Calculated properties

## SrBi2S4 (space group R-3m)
r²SCAN+rVV10+SOC results
volume of the conventional unit cell (hexagonal axes): 556.2 Å³
number of atoms in the cell: 21

## In2PAs (space group P-4m2)
GFN1-xTB (tight binding) results
volume of the conventional unit cell: 109.0 Å³
number of atoms in the cell: 4

## LuMn2Sn2 (space group I4/mmm)
r²SCAN results
remark: not the ground state
volume of the conventional unit cell: 219.3 Å³
number of formula units Z: 2

## ZnIn2GeO6 (space group R3)
MACE-MPA-0+D3(BJ) (machine-learned potential) results
volume of the conventional unit cell (hexagonal axes, 30 atoms): 342.8 Å³

## Ta2CSi (space group R-3m)
r²SCAN results
volume of the conventional unit cell (hexagonal axes): 168.4 Å³
number of formula units Z: 3

## PdBF5 (space group Imm2)
r²SCAN results
volume of the conventional unit cell: 375.2 Å³
number of atoms in the cell: 28

## Cr4Zn (space group I4/m)
r²SCAN results
volume of the conventional unit cell: 117.5 Å³
number of formula units Z: 2

## Mg3CuO4 (space group C2/m)
GGA-PBE results
volume of the conventional unit cell (16 atoms): 154.8 Å³
volume per atom: 9.675 Å³

## NiAs-type IrSn
GGA-PBE results
volume of the conventional unit cell: 79.70 Å³
number of formula units Z: 2

## TaMoN2 (space group P321)
r²SCAN results
volume of the conventional unit cell (12 atoms): 133.3 Å³
volume per atom: 11.11 Å³

## Pd14AlSn (space group P4/mmm)
r²SCAN results
volume of the conventional unit cell: 241.3 Å³
number of formula units Z: 1

## YCu2InO4 (space group C2/m)
GGA-PBEsol results
volume of the conventional unit cell (Z = 2): 231.1 Å³

## YGaO3 (space group Pm-3m)
MACE-MPA-0 (machine-learned potential) results
volume of the conventional unit cell: 56.69 Å³
number of formula units Z: 1

## Hf2FeN (space group P63/mmc)
GGA-PBEsol results
volume of the conventional unit cell: 110.2 Å³
number of formula units Z: 2

## Sr3Lu4O9 (space group R3)
GGA-PBEsol results
volume of the conventional unit cell (hexagonal axes, Z = 3): 728.8 Å³

## beta′-ZnAg (space group Pm-3m)
GGA-PBE results
volume of the conventional unit cell: 32.27 Å³
number of atoms in the cell: 2
volume per atom: 16.14 Å³

## Ca2BN2(N3) (space group Pmmm)
r²SCAN results
volume of the conventional unit cell: 115.8 Å³
number of formula units Z: 1

## La3GeS2 (space group C2/c)
GGA-PBEsol results
volume of the conventional unit cell (24 atoms): 629.0 Å³

## Ba3Sm2WO9 (space group P-3m1)
r²SCAN results
volume of the conventional unit cell: 244.8 Å³
number of atoms in the cell: 15

## MgRh6Si4 (space group P-6m2)
r²SCAN results
volume of the conventional unit cell (Z = 1): 154.3 Å³

## SrCo3AlGa (space group P63/mmc)
HSE results
remark: doubtful
volume of the conventional unit cell (Z = 2): 213.4 Å³

## Cs2Al2As2O7 (space group Imm2)
r²SCAN results
volume of the conventional unit cell (Z = 2): 491.3 Å³

## CeSeH (space group P63/mmc)
r²SCAN results
volume of the conventional unit cell: 113.6 Å³
number of formula units Z: 2

## HfPdAgCd (space group F-43m)
r²SCAN results
volume of the conventional unit cell: 287.2 Å³
number of formula units Z: 4
volume per atom: 17.95 Å³

## KCuNiF6 (space group Imma)
r²SCAN+U results
volume of the conventional unit cell (Z = 4): 509.4 Å³
volume per atom: 14.15 Å³

## Rb2PbO3 (space group Cmc21)
GGA-PBE results
volume of the conventional unit cell (Z = 4): 511.7 Å³
volume per atom: 21.32 Å³

## normal spinel MgGa2O4
GGA-PBEsol results
volume of the conventional unit cell: 585.3 Å³
number of formula units Z: 8
volume per atom: 10.45 Å³

## Ni3Sn (space group R-3m)
GGA-PBE results
volume of the conventional unit cell (hexagonal axes, 12 atoms): 171.6 Å³

## GaPTe2Se2 (space group P1)
DFT-LDA results
remark: doubtful: it relaxed to a cell whose proportions differ from the given one's by over 8%
volume of the conventional unit cell: 162.4 Å³
number of formula units Z: 1

## CsAlCl2Br2 (space group R3m)
GGA-PBEsol results
volume of the conventional unit cell (hexagonal axes): 534.3 Å³
number of formula units Z: 3
volume per atom: 29.68 Å³

## Nb2C (space group Pnma)
rVV10 results
volume of the conventional unit cell (Z = 4): 172.7 Å³
volume per atom: 14.39 Å³

## cubic perovskite BaTiO3
DFT-LDA results
volume of the conventional unit cell (Z = 1): 61.42 Å³
volume per atom: 12.28 Å³